PBE predicts that hexagonal MoN (P6_3/mmc) has a conventional cell volume (Z = 4) of 81.19 Å³. r2SCAN predicts that tetragonal Pb2Ni2BaO7 (I4/mmm) (remark: not the ground state) has a cell volume of 320.5 Å³ and a number of atoms in the cell of 24. r2SCAN+rVV10 predicts that Cs2AgScBr6 (Fm-3m) has a cell volume V (Z = 4) of 1298 Å³. HSE06 predicts that Mn2Ni3Au3 (Pmmm) (remark: doubtful) has a unit cell volume of 118.9 Å³ and a number of atoms in the cell of 8. PBEsol gives tetragonal ZrSiS (P4/nmm) a conventional cell volume of 99.42 Å³ and a number of formula units Z of 2. r2SCAN predicts that hexagonal SnAlSr (P6_3/mmc) has a unit cell volume of 345.7 Å³ and a number of formula units Z of 4. r2SCAN predicts that tetragonal AlFe (P4/mmm) has a cell volume V (2 atoms) of 25.18 Å³. r2SCAN gives tetragonal Bi2Zr2Sc4ON (I4/mmm) a cell volume V of 366.9 Å³ and a number of atoms in the cell of 20. TM predicts that CdAl3N (Pm-3m) has a cell volume V of 70.31 Å³, a number of formula units Z of 1 and a volume per atom of 14.06 Å³. MACE-MPA-0 (machine-learned potential) gives Cd2MnNbO6 (C2) (remark: not the ground state) a cell volume V (Z = 2) of 248.1 Å³ and a volume per atom of 12.40 Å³. r2SCAN predicts that V2Si (I4/mcm) has a cell volume (Z = 4) of 157.3 Å³. PET-OMAD-S (machine-learned potential) gives tetragonal CaCdTe2 (P4/mmm) a conventional cell volume of 116.8 Å³ and a number of atoms in the cell of 4. PET-OMat-S (machine-learned potential) gives orthorhombic AlGa2N3 (Imm2) a unit cell volume (12 atoms) of 136.5 Å³ and a volume per atom of 11.37 Å³. SevenNet-0 (machine-learned potential) predicts that tetragonal Cu2SrAs2 (I4/mmm) has a volume of the unit cell (Z = 2) of 193.6 Å³. PBE gives trigonal TlCs2Br3 (P-3m1) a unit-cell volume (6 atoms) of 235.7 Å³. WC gives ZnAlPSe (R3m) a unit-cell volume (hexagonal axes) of 255.3 Å³ and a number of atoms in the cell of 12. r2SCAN predicts that orthorhombic GdBaGe2 (Cmcm) has a unit cell volume of 456.0 Å³, a number of formula units Z of 4 and a volume per atom of 28.50 Å³. MACE-MPA-0 (machine-learned potential) predicts that orthorhombic TaHf2GeO8 (Pmm2) has a cell volume V (12 atoms) of 132.3 Å³ and a volume per atom of 11.02 Å³. r2SCAN+D3(BJ) gives orthorhombic AlTi5 (Cmmm) a conventional cell volume of 197.7 Å³ and a number of atoms in the cell of 12. PET-OMat-S (machine-learned potential) predicts that orthorhombic NiPd2Co3 (Imma) (remark: doubtful: it relaxed to a cell whose proportions differ from the given one's by over 8%) has a unit cell volume of 300.2 Å³, a number of formula units Z of 4 and a volume per atom of 12.51 Å³. vdW-DF-cx predicts that rhombohedral NbLiF6 (R-3) (remark: doubtful: it relaxed to a cell whose proportions differ from the given one's by over 8%) has a unit cell volume (hexagonal axes, Z = 3) of 314.9 Å³. PBE predicts that Al2TaNbO8 (Cm) has a volume of the conventional unit cell of 294.6 Å³, a number of formula units Z of 2 and a volume per atom of 12.27 Å³. LDA gives cubic double perovskite TaScBa2O6 a unit cell volume of 538.2 Å³ and a number of atoms in the cell of 40. HSE06 gives SiGe (P-4m2) a unit-cell volume of 170.6 Å³ and a number of atoms in the cell of 8. PET-MAD-S 1.6 (machine-learned potential) predicts that tetragonal Ga3BaSi (I4mm) has a unit-cell volume of 218.0 Å³, a number of formula units Z of 2 and a volume per atom of 21.80 Å³. rev-vdW-DF2 predicts that tetragonal Ga2Co (P4/mmm) has a volume of the conventional unit cell of 44.41 Å³ and a number of formula units Z of 1. PBE predicts that hexagonal Co2Ge (P63/mmc) has a cell volume of 69.13 Å³ and a number of atoms in the cell of 6. PBE predicts that pyrite-type SiAs2 has a unit-cell volume of 227.6 Å³ and a number of atoms in the cell of 12. r2SCAN+rVV10 gives hexagonal WTaAs2 (P-6m2) a volume of the unit cell of 66.32 Å³ and a number of atoms in the cell of 4. WC predicts that orthorhombic CuV2S4 (Imm2) has a unit cell volume (14 atoms) of 248.6 Å³ and a volume per atom of 17.76 Å³. PBEsol gives tetragonal MgCa2Ba (P4mm) a volume of the conventional unit cell of 159.7 Å³ and a number of atoms in the cell of 4. r2SCAN gives Y3TaO7 (C2221) a unit cell volume (Z = 4) of 585.2 Å³ and a volume per atom of 13.30 Å³.